DFT results

Q: What does r2SCAN give for a dilute P impurity in Co3FeB4 (Pm)?
A: The solution enthalpy ΔH_sol of phosphorus is 0.74 eV, the heat of solution of phosphorus at its solubility limit is 1.54 eV and the P impurity relaxation volume Ω_rel is 5.9 Å3.